DFT results

tetragonal YBi2Cu2O4Se2 (space group I4/mmm, tetragonal); r²SCAN+rVV10; thermal expansion at 300 K (a) 12.9 ppm/K; thermal expansion at 300 K (b) 12.9 ppm/K; thermal expansion at 300 K (c) 11.4 ppm/K